DFT results

CdZn₂S₃ (space group I4̄m2) by PET-OMAD-S (machine-learned potential) -> directionally averaged lattice thermal conductivity κ_L at 300 K 13.99 W/(m K), lattice thermal conductivity perpendicular to the c axis at 300 K 15.31 W/(m K), orientation-averaged phonon thermal conductivity at 300 K for isotopically pure material 14.96 W/(m K)
K₂RuBr₆ (space group P2₁/c) by r²SCAN -> enthalpy of formation -1.14 eV/atom
Li₂O (dilithium oxide) (space group Fm3̄m), +1.5% shear strain between [001] and [110] by WC -> E_strain 0.295 meV per atom, σ_shear 0.756 GPa
BaGa₂Se₄ (space group Cccm) by r²SCAN, of the electrons alone, at long wavelengths -> birefringence δ 0.260, optical index n 2.346
Li₁₀Fe₉O₁₉ (space group P1̄) by r²SCAN+U -> enthalpy of formation -1.89 eV/atom
NaMgSb (space group P4/nmm) by r²SCAN+rVV10 with independent particles and HSE06's gap, where absorption reaches 1 per μm (remark: by direct transitions alone, 0.47 eV above the indirect gap) -> E(α = 1 μm⁻¹) 2.06 eV
HgThTe (space group P4/nmm) by r²SCAN+rVV10 -> calculated density 10.90 g/cc, formation energy with respect to competing phases 63 meV per atom, cohesive energy of the solid 4.08 eV/atom, density of states at the Fermi level 0.94 per eV per atom
HfOSe (space group P4/nmm), temperature: 300 by PET-OMat, anharmonic (SCPH), on a structure that the potential relaxed and DFT didn't -> lowest static phonon frequency in the supercell at 300 K (SCPH, machine-learned potential) 54 cm^-1, static-limit frequency of the lowest-lying mode that doubles the unit cell, from SCPH at 300 K with a machine-learned force field 58 cm^-1, lattice anharmonicity σ from SCPH calculations at 300 K with a machine-learned force field 0.20, vibrational contribution to the free energy at 300 K by SCPH with a machine-learned force field (MLFF) 4.2 meV per atom, onset temperature of phonon stability (SCPH, ML potential) 0.0 K
Fe₃Mo₂O₁₀ (space group P1̄) by r²SCAN+U -> atomic volume 13.6 Å3/atom
GaSe with 10^16.92 cadmium dopant atoms per cubic centimetre, synthesized at 800 °C with the anion share set to 1 by r²SCAN -> log₁₀(p/cm⁻³) 16.68, base-10 logarithm of the equilibrium solubility in cm⁻³ 17.68, thermodynamic supersaturation -0.230 eV
anatase-type tin(IV) oxide (space group I4₁/amd) by PET-OMAD-S (machine-learned potential) -> bulk modulus 151 GPa; vs measured: SnO2 (P42/mnm): bulk modulus 205 GPa
LiMgRhPd (space group P3m1) by r²SCAN -> enthalpy of formation -0.31 eV/atom